DFT results

r2SCAN+U+rVV10 run on TlIn2TiBr6 in No. 2 finished: average volume per atom = 33 Å³/atom
BLYP run on IrCuIn4 in P4/mmm finished: average volume per atom = 24 Å³/atom
r2SCAN+rVV10 run on C15H13N3OS2 in No. 2 finished: average volume per atom = 10 Å³/atom
r2SCAN run on La3PdCu2In3 in No. 189 finished: average volume per atom = 24 Å³/atom
HSE06 run on BiGaO3 in No. 8, +1% biaxial strain parallel to (001) finished: average volume per atom = 13 Å³/atom
r2SCAN+rVV10 run on BaLaAuS3 in No. 63 finished: average volume per atom = 26 Å³/atom
r2SCAN run on Ba2AuBi in No. 225 finished: average volume per atom = 36 Å³/atom
PBEsol run on HfTi4MoN6 in No. 123 finished: average volume per atom = 10 Å³/atom
r2SCAN run on PbHg4Se4Te in No. 119 finished: average volume per atom = 33 Å³/atom
PBEsol run on Mn2B3 in No. 63, ferromagnetic order finished: average volume per atom = 8 Å³/atom
r2SCAN run on Li2MgThTe4 in P2/m finished: average volume per atom = 29 Å³/atom
r2SCANh run on Li6Mg6GaAlP8 in No. 111 finished: average volume per atom = 19 Å³/atom
r2SCAN+D3(BJ) run on C6H5BrN2 in P-1, at 4 GPa (remark: doubtful: the cell isn't fully relaxed) finished: average volume per atom = 10 Å³/atom
r2SCAN run on MgMoxCr1−xO4 (x = 0.75) in No. 12, random mixed crystal finished: average volume per atom = 13 Å³/atom
rVV10 run on NiSbSe4 in No. 12, P = 0.5 GPa finished: average volume per atom = 23 Å³/atom
r2SCAN+rVV10 run on Ti3SeS5 in No. 31 finished: average volume per atom = 20 Å³/atom